DFT results

We ran r2SCAN+rVV10 on orthorhombic SrSn₂GeSe₄ [Cmmm, no. 65] and found that its unit cell volume is 426.6 Å³, its number of atoms in the cell is 16 and its volume per atom is 26.66 Å³.

When tetragonal Rb₂Cs₂OBr₂ [I4/mmm, no. 139] is calculated with revTPSS, the unit cell volume (Z = 2) is 588.7 Å³.

We ran LDA on tetragonal PdAuSb₄ [P4/mmm, no. 123] and found that its unit cell volume (Z = 1) is 146.9 Å³.

When tetragonal Cs₂RbCu₂F₇ [I4/mmm, no. 139] is calculated with r2SCAN, the unit cell volume is 398.6 Å³ and the number of atoms in the cell is 24.